According to r2SCAN, ScMnFe in Imma, #74 has an E_above_hull of 91 meV per atom, a cohesive energy of the solid of 4.03 eV atom⁻¹, a total DOS at the Fermi energy of 1.05 per eV per atom, a Sommerfeld parameter γ from the bare DOS at EF of 7.41 mJ/(mol K²) and a ρ of 5.55 g cm⁻³. According to r²SCAN+rVV10, La₄ZrP₅ in I4, #79 has an E_above_hull of 61 meV per atom, a cohesive energy of the solid of 5.77 eV atom⁻¹, a total DOS at the Fermi energy of 0.23 per eV per atom, a Sommerfeld parameter γ from the bare DOS at EF of 5.4 mJ/(mol K²) and a ρ of 5.23 g cm⁻³. At the r2SCAN level, Ba2NiPo3O12 in R-3m shows an E_above_hull of 163 meV per atom, a cohesive energy of the solid of 4.03 eV atom⁻¹, a total DOS at the Fermi energy of 0.10 per eV per atom, a Sommerfeld parameter γ from the bare DOS at EF of 4.5 mJ/(mol K²), a ρ of 6.63 g cm⁻³ and a heat of formation with spin-orbit effects included of -1.173 eV atom⁻¹. At the r2SCAN level, CaIrGa4 in Pmma shows an E_above_hull of 42 meV per atom, a cohesive energy of the solid of 3.98 eV atom⁻¹, a total DOS at the Fermi energy of 0.21 per eV per atom, a Sommerfeld parameter γ from the bare DOS at EF of 2.94 mJ/(mol K²), a ρ of 7.75 g cm⁻³ and a heat of formation with spin-orbit effects included of -0.548 eV atom⁻¹. At the r2SCAN level, Cu₂Ag₂Zn₃ in C2/m, #12 shows an E_above_hull of 66 meV per atom, a cohesive energy of the solid of 2.59 eV atom⁻¹, a total DOS at the Fermi energy of 0.26 per eV per atom, a Sommerfeld parameter γ from the bare DOS at EF of 4.34 mJ/(mol K²) and a ρ of 9.07 g cm⁻³. At the r2SCAN level, PtAuAl₄ in P4/mmm, #123 shows an E_above_hull of 0.0 meV per atom, a cohesive energy of the solid of 4.65 eV atom⁻¹, a total DOS at the Fermi energy of 0.34 per eV per atom, a Sommerfeld parameter γ from the bare DOS at EF of 4.80 mJ/(mol K²), a ρ of 7.84 g cm⁻³ and a heat of formation with spin-orbit effects included of -0.759 eV atom⁻¹. At the r2SCAN level, V₄SnC₂Se in P6̄m2, #187 shows an E_above_hull of 133 meV per atom, a cohesive energy of the solid of 5.48 eV atom⁻¹, a total DOS at the Fermi energy of 0.52 per eV per atom, a Sommerfeld parameter γ from the bare DOS at EF of 9.84 mJ/(mol K²), a ρ of 6.85 g cm⁻³ and a heat of formation with spin-orbit effects included of -0.520 eV atom⁻¹. According to r2SCAN, La5CoPb3 in P63/mcm has an E_above_hull of 81 meV per atom, a cohesive energy of the solid of 4.24 eV atom⁻¹, a total DOS at the Fermi energy of 0.47 per eV per atom, a Sommerfeld parameter γ from the bare DOS at EF of 10.08 mJ/(mol K²), a ρ of 7.88 g cm⁻³ and a heat of formation with spin-orbit effects included of -0.621 eV atom⁻¹. According to r2SCAN, HfCu₄Be in R3m, #160 has an E_above_hull of 0.0 meV per atom, a cohesive energy of the solid of 4.47 eV atom⁻¹, a total DOS at the Fermi energy of 0.07 per eV per atom, a Sommerfeld parameter γ from the bare DOS at EF of 0.96 mJ/(mol K²), a ρ of 9.86 g cm⁻³ and a heat of formation with spin-orbit effects included of -0.184 eV atom⁻¹. According to r2SCAN, Fe₄Al in I4/m, #87 has an E_above_hull of 68 meV per atom, a cohesive energy of the solid of 4.54 eV atom⁻¹, a total DOS at the Fermi energy of 0.64 per eV per atom, a Sommerfeld parameter γ from the bare DOS at EF of 7.50 mJ/(mol K²) and a ρ of 6.83 g cm⁻³. At the r2SCAN level, Ni₂Sb₃Te in Pm, #6 shows an E_above_hull of 13 meV per atom, a cohesive energy of the solid of 3.40 eV atom⁻¹, a total DOS at the Fermi energy of 0.42 per eV per atom, a Sommerfeld parameter γ from the bare DOS at EF of 6.00 mJ/(mol K²), a ρ of 7.83 g cm⁻³ and a heat of formation with spin-orbit effects included of -0.197 eV atom⁻¹. According to r2SCAN, TiNi5Ge in P4/mmm has an E_above_hull of 64 meV per atom, a cohesive energy of the solid of 4.87 eV atom⁻¹, a total DOS at the Fermi energy of 0.20 per eV per atom, a Sommerfeld parameter γ from the bare DOS at EF of 3.29 mJ/(mol K²) and a ρ of 8.09 g cm⁻³. According to r2SCAN, BaSn₃ in P6₃/mmc, #194 has an E_above_hull of 28 meV per atom, a cohesive energy of the solid of 3.45 eV atom⁻¹, a total DOS at the Fermi energy of 0.40 per eV per atom, a Sommerfeld parameter γ from the bare DOS at EF of 3.80 mJ/(mol K²), a ρ of 6.34 g cm⁻³ and a heat of formation with spin-orbit effects included of -0.495 eV atom⁻¹. Experimentally, BaSn3 (P63/mmc) has a formation enthalpy of -194.6 kJ/mol, or -0.5042 eV/atom. According to r2SCAN, La3RhSn2 in Pnma has an E_above_hull of 0.0 meV per atom, a cohesive energy of the solid of 4.88 eV atom⁻¹, a total DOS at the Fermi energy of 0.14 per eV per atom, a Sommerfeld parameter γ from the bare DOS at EF of 1.98 mJ/(mol K²), a ρ of 6.97 g cm⁻³ and a heat of formation with spin-orbit effects included of -0.927 eV atom⁻¹. At the r2SCAN level, Sc5Sn3S in P63/mcm shows an E_above_hull of 0.0 meV per atom, a cohesive energy of the solid of 4.77 eV atom⁻¹, a total DOS at the Fermi energy of 0.55 per eV per atom, a Sommerfeld parameter γ from the bare DOS at EF of 11.61 mJ/(mol K²), a ρ of 5.21 g cm⁻³ and a heat of formation with spin-orbit effects included of -1.116 eV atom⁻¹. At the r2SCAN level, Mg₁₄GaSn in Amm2, #38 shows an E_above_hull of 57 meV per atom, a cohesive energy of the solid of 1.90 eV atom⁻¹, a total DOS at the Fermi energy of 0.38 per eV per atom, a Sommerfeld parameter γ from the bare DOS at EF of 14.4 mJ/(mol K²), a ρ of 2.48 g cm⁻³ and a heat of formation with spin-orbit effects included of -0.023 eV atom⁻¹. According to r2SCAN, Co₂NiZnC in P4/mmm, #123 has an E_above_hull of 136 meV per atom, a cohesive energy of the solid of 4.60 eV atom⁻¹, a total DOS at the Fermi energy of 0.16 per eV per atom, a Sommerfeld parameter γ from the bare DOS at EF of 1.90 mJ/(mol K²) and a ρ of 8.05 g cm⁻³. According to r2SCAN, AcAg₂ in P6/mmm, #191 has an E_above_hull of 0.0 meV per atom, a cohesive energy of the solid of 3.41 eV atom⁻¹, a total DOS at the Fermi energy of 0.54 per eV per atom, a Sommerfeld parameter γ from the bare DOS at EF of 3.81 mJ/(mol K²), a ρ of 9.03 g cm⁻³ and a heat of formation with spin-orbit effects included of -0.321 eV atom⁻¹. At the r2SCAN level, LaNiP in I4₁md, #109 shows an E_above_hull of 11 meV per atom, a cohesive energy of the solid of 5.26 eV atom⁻¹, a total DOS at the Fermi energy of 0.48 per eV per atom, a Sommerfeld parameter γ from the bare DOS at EF of 3.36 mJ/(mol K²) and a ρ of 6.63 g cm⁻³. At the r2SCAN level, Hf₃AuN in Pm3̄m, #221 shows an E_above_hull of 114 meV per atom, a cohesive energy of the solid of 6.47 eV atom⁻¹, a total DOS at the Fermi energy of 0.47 per eV per atom, a Sommerfeld parameter γ from the bare DOS at EF of 5.60 mJ/(mol K²), a ρ of 14.71 g cm⁻³ and a heat of formation with spin-orbit effects included of -1.025 eV atom⁻¹. According to r2SCAN, SrCaCd₂Pb₂ in P3m1, #156 has an E_above_hull of 2 meV per atom, a cohesive energy of the solid of 2.48 eV atom⁻¹, a total DOS at the Fermi energy of 0.09 per eV per atom, a Sommerfeld parameter γ from the bare DOS at EF of 1.32 mJ/(mol K²), a ρ of 7.28 g cm⁻³ and a heat of formation with spin-orbit effects included of -0.554 eV atom⁻¹. At the r2SCAN level, BaNiSi₃ in I4mm, #107 shows an E_above_hull of 107 meV per atom, a cohesive energy of the solid of 4.50 eV atom⁻¹, a total DOS at the Fermi energy of 0.36 per eV per atom, a Sommerfeld parameter γ from the bare DOS at EF of 4.25 mJ/(mol K²) and a ρ of 5.03 g cm⁻³. At the r2SCAN level, Ni₂BiS in I4̄2d, #122 shows an E_above_hull of 84 meV per atom, a cohesive energy of the solid of 3.83 eV atom⁻¹, a total DOS at the Fermi energy of 0.31 per eV per atom, a Sommerfeld parameter γ from the bare DOS at EF of 2.88 mJ/(mol K²), a ρ of 8.26 g cm⁻³ and a heat of formation with spin-orbit effects included of -0.181 eV atom⁻¹. According to r2SCAN, Nb₆Cr₅Fe in Immm, #71 has an E_above_hull of 154 meV per atom, a cohesive energy of the solid of 4.91 eV atom⁻¹, a total DOS at the Fermi energy of 0.73 per eV per atom, a Sommerfeld parameter γ from the bare DOS at EF of 20.8 mJ/(mol K²) and a ρ of 8.19 g cm⁻³.